Calculated properties

With HSE06, we obtain for SnSO4 (space group Pnma) a computed VBM–CBM gap of 5.27 eV.
Calculations on orthorhombic CaMn$_2$AsN (space group Cmcm) with r²SCAN yield a compression modulus of 74 GPa.
With r2SCAN+SOC, we obtain for holes in the valence band of hexagonal HoMgIn (space group P$\bar{6}$2m) (remark: The undoped crystal's own electrons and holes change the coefficient by 10 μV/K or more up to 10²⁰ per cm³ at 300 K, up to 10²¹ at 600 K and up to 10²¹ at 900 K, and the second set's often at heavier doping and lower temperature too. Those values, of which some even have their sign reversed, hang on the overlap, and on giving electrons and holes the same relaxation time. r2SCAN can close a real gap. In the DFT code and without spin-orbit coupling, HSE06 gives these bands no gap) a thermopower at 600 K for a doping level of 1e+18 cm⁻³ of -26 uV/K, a thermopower at 600 K for a doping level of 1e+19 cm⁻³ of -26 uV/K, a thermopower at 600 K for a doping level of 1e+20 cm⁻³ of -25 uV/K and a thermopower at 600 K for a doping level of 1e+21 cm⁻³ of 28 uV/K.
With r2SCAN+U, we obtain for Tl2WF6 (space group P21/c) a m$_e$* (DOS) of 13 m0, a conduction-band effective DOS at 300 K of 1.2e+21 cm^-3, a splitting between the lowest CB and the next like-spin CB of 0.00 eV, a ΔE from CBM to opposite-spin CBM of 0.72 eV, a m$_h$ of 10 m0 and a hole DOS effective mass of 6.0 m0.
With r2SCAN+rVV10, we obtain for a neutral Ni-on-Ge antisite defect in tetragonal LaNiGeN (space group P4/nmm) (32-atom cell, chemical potentials of the pure elements) a ΔE$_f$ of 1.67 eV.
Calculations on monoclinic Li$_3$LaU$_2$Se$_6$ (space group C2/m) with r²SCAN yield a total magnetic moment per atom of 0.50 Bohr magnetons per atom.
Calculations on a substitutional Sb impurity at the Sn site (site 1 of 2) in tetragonal SnGe (space group P$\bar{4}$m2) (1 in every 16 substituted) with r²SCAN yield a N(E) within ~0.4 eV of E$_F$ of 0.145 states/eV per atom.
Calculations on La4SbAsSe2 (space group P2/m) with r2SCAN+rVV10 yield an average Bader volume of La of 23.7 Å3, an average Bader volume of Sb of 41.4 Å3, an average Bader volume of As of 36.0 Å3 and an average Bader volume of Se of 34.5 Å3.
With r²SCAN, we obtain for orthorhombic Hf$_5$Ru$_6$Ga (space group Immm) an average Bader volume of Hf of 12.5 Å3, an average Bader volume of Ru of 19.9 Å3 and an average Bader volume of Ga of 13.6 Å3.
Calculations on Bi2STeH2 (space group P-3m1) with HSE06 (remark: doubtful: it includes the strain energy of another functional's geometry) yield a ΔE$_f$ of 0.20 eV atom⁻¹.
Calculations on rhombohedral Rb$_4$CePm$_3$S$_8$ (space group R$\bar{3}$m) with r2SCAN+rVV10 yield a m$_e$* (DOS) of 0.91 m0, a conduction-band effective DOS at 300 K of 2.2e+19 cm^-3, a splitting between the lowest CB and the next like-spin CB of 0.00 eV, a ΔE from CBM to opposite-spin CBM of 0.03 eV, a hole DOS effective mass of 16 m0 and an effective valence band density of states (300 K) of 1.6e+21 cm^-3.
Calculations on amorphous Al$_{35.4}$Mg$_{5.8}$O$_{58.8}$ with r2SCAN+rVV10 (remark: a learned potential made the glass) yield a harmonic lattice specific heat C$_V$ at 500 K of 1.02 kJ/(kg K) and a harmonic lattice specific heat C$_V$ at 600 K of 1.08 kJ/(kg K).
With r2SCAN+rVV10, we obtain for HfTi2S6 (space group P-31m) an avg. on-site spring constant k of Hf of 192 N/m, an avg. on-site spring constant k of Ti of 139 N/m and an avg. on-site spring constant k of S of 135 N/m.
With GW (G0W0 from r2SCAN), we obtain for PtS (space group P42/m) a computed VBM–CBM gap of 0.92 eV. In experiments on PtS (P42/mmc), the optical gap is 0.8 eV (298 K).
Calculations on rhombohedral K$_4$Sn$_2$Sb$_2$BrCl (space group R3m) with HSE06+D3 yield a computed VBM–CBM gap of 1.73 eV.
Calculations on orthorhombic Ba$_3$PtS$_2$ (space group Immm) with r2SCAN+rVV10 (remark: without LO-TO splitting) yield a highest phonon wavenumber at q = 0 (without LO–TO splitting) of 202 cm-1.